1. Ba2CoNiTe4 in P4mm, tetragonal: GGA-PBE (remark: another spin order may be lower) total spin moment 0.50 μB/formula unit
2. TmCoIn5 in P4/mmm, tetragonal: r²SCAN (remark: 4f moments left out) total spin moment 0.00 μB/formula unit
3. CsGaS2-mC16: r²SCAN+rVV10 total spin moment 0.00 μB/formula unit
4. MoCoB2 in Pnma, orthorhombic: GGA-PBEsol total spin moment 0.00 μB/formula unit
5. Mn4Fe3Ni in Fmmm, orthorhombic: GGA-PBEsol (remark: another spin order may be lower) total spin moment 11.74 μB/formula unit
6. MnNb2MoN2 in P4mm: r²SCAN total spin moment 0.00 μB/formula unit
7. Ca2CoAlO5 in Ima2, orthorhombic: r²SCAN total spin moment 0.00 μB/formula unit
8. Cs2SrNi4Ge4 in I4/mmm, tetragonal: r²SCAN+rVV10 total spin moment 0.00 μB/formula unit